Within MACE-MPA-0 (machine-learned potential), orthorhombic ZrSb2 (Fddd, No. 70) is found to have a unit cell volume (24 atoms) of 551.8 Å³ and a volume per atom of 22.99 Å³.